First-principles data

Be₂PN₃ (space group Cmc2₁) | r²SCAN | largest component of the Pockels tensor 0.81 pm/V | maximum n³r 7.62 pm/V | max. EO figure of merit n³r/εr (εr parallel to the field) 0.81 pm/V
Bi₄V₂O₁₁ (space group Cm) | r²SCAN | largest component of the Pockels tensor 11.2 pm/V | maximum n³r 143 pm/V | max. EO figure of merit n³r/εr (εr parallel to the field) 4.52 pm/V
SrZnO2 (space group Pna21) | r²SCAN | largest component of the Pockels tensor 2.08 pm/V | maximum n³r 13.7 pm/V | max. EO figure of merit n³r/εr (εr parallel to the field) 1.33 pm/V
CaAg₂GeS₄ (space group I222) | r²SCAN | largest component of the Pockels tensor 2.97 pm/V | maximum n³r 45.2 pm/V | max. EO figure of merit n³r/εr (εr parallel to the field) 2.97 pm/V
defect chalcopyrite CdGa₂S₄ (space group I4̄) | r²SCAN | largest component of the Pockels tensor 3.51 pm/V | maximum n³r 43.5 pm/V | max. EO figure of merit n³r/εr (εr parallel to the field) 5.00 pm/V
Zr₃O₃N₂ (space group Cm) | r²SCAN | largest component of the Pockels tensor 3.66 pm/V | maximum n³r 47.0 pm/V | max. EO figure of merit n³r/εr (εr parallel to the field) 2.77 pm/V
chalcopyrite ZnSiN₂ | r²SCAN | largest component of the Pockels tensor 0.34 pm/V | maximum n³r 3.59 pm/V | max. EO figure of merit n³r/εr (εr parallel to the field) 0.39 pm/V
HgCd3Te4 (space group I-42m) | r2SCAN and r2SCAN+rVV10 | largest component of the Pockels tensor 10.3 pm/V | maximum n³r 264 pm/V | max. EO figure of merit n³r/εr (εr parallel to the field) 20.4 pm/V
AgGaSnTe4 (space group I-4) | r2SCAN and r2SCAN+rVV10 | largest component of the Pockels tensor 10.7 pm/V | maximum n³r 367 pm/V | max. EO figure of merit n³r/εr (εr parallel to the field) 28.7 pm/V
Ca2YSbO6 (space group R3) | r²SCAN | largest component of the Pockels tensor 2.32 pm/V | maximum n³r 15.7 pm/V | max. EO figure of merit n³r/εr (εr parallel to the field) 0.97 pm/V
BaSn₂O₃ (space group C2) | r²SCAN | largest component of the Pockels tensor 4.66 pm/V | maximum n³r 51.3 pm/V | max. EO figure of merit n³r/εr (εr parallel to the field) 3.43 pm/V
ZrAuIn (space group F4̄3m) | r²SCAN | largest component of the Pockels tensor 4.27 pm/V | maximum n³r 402 pm/V | max. EO figure of merit n³r/εr (εr parallel to the field) 17.0 pm/V | refractive index 4.55
Mg₂InPN₄ (space group Pmn2₁) | r²SCAN | largest component of the Pockels tensor 0.72 pm/V | maximum n³r 7.37 pm/V | max. EO figure of merit n³r/εr (εr parallel to the field) 0.74 pm/V
ZnIn₂TiO₆ (space group R3) | r²SCAN | largest component of the Pockels tensor 15.1 pm/V | maximum n³r 143 pm/V | max. EO figure of merit n³r/εr (εr parallel to the field) 5.35 pm/V
γ-LiIO₃ | r²SCAN | largest component of the Pockels tensor 6.62 pm/V | maximum n³r 35.9 pm/V | max. EO figure of merit n³r/εr (εr parallel to the field) 6.69 pm/V
La₂Ag₂O₂TeSe (space group P4mm) | r²SCAN | largest component of the Pockels tensor 1.15 pm/V | maximum n³r 20.7 pm/V | max. EO figure of merit n³r/εr (εr parallel to the field) 1.25 pm/V